First-principles data

ScIBr (No. 160) / r2SCAN+rVV10 (remark: the magnetic order is undecided) / largest atomic moment 0.55 μB / magnetisation 0.13 T / lead of parallel spins over the best other order 0.0 meV per magnetic atom
NbTi2ZrN4 (No. 10) / r2SCAN meta-GGA / interband ε2 (0.5 eV) 141 / interband ε2 (0.75 eV) 40 / interband ε2 (1 eV) 17 / interband ε2 (1.25 eV) 9.8 / interband ε2 (1.5 eV) 6.5 / interband ε2 (2 eV) 3.3
Al24Pt9La4 (No. 2) / r2SCAN meta-GGA / mean Bader charge (La) 1.29 e / mean Bader charge (Al) 1.51 e
GaSiPS (No. 156), at T = 600 K / r2SCAN+rVV10 / lattice thermal conductivity (a) 26 W/(m K) / lattice thermal conductivity (b) 26 W/(m K) / lattice thermal conductivity (c) 1.4 W/(m K)